DFT results

formula; symmetry; theory; remark; result
triclinic C26H10N4O4; P-1, triclinic; rVV10; -; conventional cell volume (44 atoms) 472.5 Å³
SmPtSi3; I4mm; PBE; -; "conventional cell volume 180.3 Å³; number of atoms in the cell 10; volume per atom 18.03 Å³"
triclinic Al2H3F3; P1, triclinic; r2SCAN; -; "conventional cell volume 78.88 Å³; number of formula units Z 1"
AlGaP2; P-4m2; GFN1-xTB (tight binding); -; "conventional cell volume 87.79 Å³; number of atoms in the cell 4; volume per atom 21.95 Å³"
rhombohedral CsYTe3O8; R-3, rhombohedral; r²SCANh; -; "conventional cell volume (hexagonal axes) 1349 Å³; number of atoms in the cell 78"
tetragonal Fe-Co-Pd compound Fe5Co3Pd2; P4/mmm, tetragonal; PBEsol; -; "conventional cell volume 119.3 Å³; number of atoms in the cell 10"
cubic copper sulfide Cu2S; Pn-3m, cubic; PBE; -; "conventional cell volume 120.7 Å³; number of formula units Z 2; volume per atom 20.12 Å³"
trigonal aluminum tungsten oxide Al2WO6; P-31m, trigonal; LDA; -; "conventional cell volume 82.55 Å³; number of atoms in the cell 9"
D03 Ta3W; Fm-3m, cubic; SOGGA; -; conventional cell volume (16 atoms) 271.9 Å³
Ga2B2N2SbAs; Cm; PET-OMat-S (machine-learned potential); -; conventional cell volume (16 atoms) 229.3 Å³
trigonal potassium palladium scandium telluride K5Pd7Sc5Te19; P3m1, trigonal; r²SCAN+rVV10; -; "conventional cell volume (Z = 1) 992.9 Å³; volume per atom 27.58 Å³"
ScAg8In2; C2/m; r2SCAN; -; conventional cell volume (22 atoms) 405.2 Å³
monoclinic BaSrScNbO6; Cm, monoclinic; r2SCAN; -; "conventional cell volume 271.6 Å³; number of formula units Z 2; volume per atom 13.58 Å³"
monoclinic MgBe3Ge4P8; C2, monoclinic; HSE06; -; "conventional cell volume 591.1 Å³; number of formula units Z 2; volume per atom 18.47 Å³"
BaTiSe3; Pm-3m; PBEsol; -; "conventional cell volume 124.1 Å³; number of formula units Z 1; volume per atom 24.82 Å³"
tetragonal CsKCuBrCl6; P4/nmm, tetragonal; PBEsol; -; "conventional cell volume 566.3 Å³; number of atoms in the cell 20"
trigonal Al6P3AsSb2; P3m1, trigonal; r2SCAN; -; "conventional cell volume (12 atoms) 284.4 Å³; volume per atom 23.70 Å³"
orthorhombic lanthanum iron platinum boride LaFePtB2; F222, orthorhombic; BEEF-vdW; -; conventional cell volume (Z = 4) 296.0 Å³
tetragonal yttrium ruthenium platinum silicide Y2RuPt3Si4; P-4m2, tetragonal; PBEsol; -; conventional cell volume (Z = 1) 166.2 Å³
KLiZnSe2; I-4m2; PET-OMAD-S (machine-learned potential); -; "conventional cell volume 225.0 Å³; number of formula units Z 2"
rhombohedral magnesium aluminum sulfide MgAl2S4; R-3m, rhombohedral; r2SCAN; -; "conventional cell volume (hexagonal axes, Z = 3) 443.9 Å³; volume per atom 21.14 Å³"
tetragonal Mo3Mn2Ru4Zn2Al; I4/mmm, tetragonal; r2SCAN; -; "conventional cell volume (Z = 2) 335.3 Å³; volume per atom 13.97 Å³"
tetragonal zirconium titanium germanide ZrTiGe; I4/mmm, tetragonal; r²SCAN+rVV10; -; conventional cell volume (Z = 4) 217.6 Å³
rhombohedral Ca4Ce4Al4Ge3SiO24; R3, rhombohedral; r²SCAN+U; -; "conventional cell volume (hexagonal axes) 1254 Å³; number of atoms in the cell 120"
orthorhombic BC2N; Pmm2, orthorhombic; r2SCAN; -; conventional cell volume (4 atoms) 23.47 Å³
Hf5Ni3; P4/mmm; vdW-DF3-opt2; -; "conventional cell volume 136.3 Å³; number of formula units Z 1"
tetragonal manganese ruthenium silicide MnRu5Si4; P4/mmm, tetragonal; r2SCAN; not the ground state; conventional cell volume (Z = 1) 126.2 Å³
ZnCu2Al2Se6; P1; PET-OMat-S (machine-learned potential); -; conventional cell volume (11 atoms) 257.9 Å³
orthorhombic Ca-Mg-Ag compound CaMgAg6; Pmm2, orthorhombic; r2SCAN; -; "conventional cell volume 151.3 Å³; number of atoms in the cell 8"
cubic thallium vanadium sulfide Tl3VS4; I-43m, cubic; r2SCAN; -; conventional cell volume (Z = 2) 437.3 Å³
monoclinic V-Pd compound V5Pd; C2/m, monoclinic; SevenNet-l3i5 (machine-learned potential); -; conventional cell volume (12 atoms) 165.3 Å³
SrPtGe3; I4mm; r2SCAN; -; "conventional cell volume 205.9 Å³; number of atoms in the cell 10"